{"formula": "MAX-phase chromium germanium carbide", "case": "double counting: fixed, bands: pbesol, kelvin: 600", "expt.": "Cr2GeC (Cr2AlC type, P63/mmc): band gap = 0 eV (a metal, no gap), Sommerfeld coefficient = 26.12 mJ/(mol K²) (specific heat)", "xc": "PBEsol+DMFT at 600 K with a fixed double counting, paramagnetic", "DMFT bandgap Eg in the PM phase [eV]": 0.0, "mass renormalisation factor within DMFT": 1.53, "DMFT electronic specific heat coefficient per formula unit [mJ/(mol K²)]": 12.8, "maximum persistent local moment μ_loc (one Cartesian component, paramagnetic DMFT) [Bohr magnetons]": 0.48, "maximum DMFT instantaneous local moment √⟨m_z²⟩ [Bohr magnetons]": 1.98}